Compound	Symmetry	System	Theory	Remark	Result
AuNbRh₂	Pmmn	-	r2SCAN	-	field gradient Vzz (Nb) -1.62 ×10²¹ V/m²; field gradient's asymmetry (Nb) 0.86; quadrupole coupling size (Nb) 12.5 MHz; highest NQR line (Nb) 1.95 MHz; field gradient Vzz (Rh) -3.01 ×10²¹ V/m²
BiGe₂La₅	I4/mcm	-	r2SCAN	-	mean Bader charge (La) 1.11 e; mean Bader charge (Ge) -1.86 e; mean Bader charge (Bi) -1.82 e
barium nickel fluoride	Cmc2₁	V(Ni) (q = 0), Ni-rich	r²SCAN+U	-	defect formation energy 6.18 eV
BiFO₂Pb	P2₁/m	+1.5% uniaxial strain along [001]	PBEsol	-	volume 18.2 Å³ per atom
Fe₂SnV	Fm3̄m	-	r2SCAN	metallic, and in good metals electrons carry most of the heat	bulk over shear modulus 1.98; longitudinal sound speed 5.46 km/s; transverse sound speed 3.00 km/s; mean sound speed 3.35 km/s; Debye temperature 416 K; minimum lattice thermal conductivity 1.1 W/(m K)
MgZr3N	Pm-3m	-	r2SCAN	metallic, and in good metals electrons carry most of the heat	electronic thermal conductivity by Wiedemann Franz at 300 K 22 W/(m K); bulk over shear modulus 1.91; longitudinal sound speed 6.34 km/s; transverse sound speed 3.52 km/s; mean sound speed 3.92 km/s; Debye temperature 442 K; minimum lattice thermal conductivity 1.1 W/(m K)
MgCd5S2Te4	P3m1	-	PET-OMAD-S (machine-learned potential)	-	lowest optical phonon at the zone centre (negative if imaginary) 19.11 cm⁻¹
Hg6Si2O7	C2/m	-	r2SCAN	-	energy of formation -1.41 eV per atom
Ga₂PdV	P4/mmm	-	r2SCAN	-	mean interband ε2 from 800 to 2500 nm 31
Ba₃Fe₂O₈Zr	P3̄m1	-	r²SCAN+U	-	electron mass (in the ab plane) 4.2 m_e; electron mass (along c) 22 m_e
Li3LaP2	P-3m1	(01-11) surface	r2SCAN	-	surface energy 0.67 J/m²
Fe₅O₈	P4₃2₁2	-	r²SCAN+U	-	net moment 0.31 μB per atom
AlPtTh	P6̄2m	-	r2SCAN	-	field gradient Vzz (Th) -25.1 ×10²¹ V/m²; quadrupole coupling size (Th) 1890 MHz; highest NQR line (Th) 559 MHz; field gradient Vzz (Al) -1.04 ×10²¹ V/m²; field gradient's asymmetry (Al) 0.39
CuMnO₁₂V₄	C2	-	r²SCAN+U	-	bulk modulus 64 GPa
Al₃CuLa₂Zn₄	P4̄m2	-	r2SCAN	-	plasma frequency 4.49 eV; rms Fermi velocity 5.95 ×10⁵ m/s; resistivity times mean free path 15.6 ×10⁻¹⁶ Ω m²; lowest plasma frequency 4.24 eV; highest plasma frequency 4.60 eV; resistivity times mean free path along best axis 14.0 ×10⁻¹⁶ Ω m²
NbSbTa₂	P4₂/mmc	-	r2SCAN	-	absorption of a small sphere in water (400 to 700 nm) 9.7 μm²/μm³; absorption of a small sphere in water (700 to 1350 nm) 3.8 μm²/μm³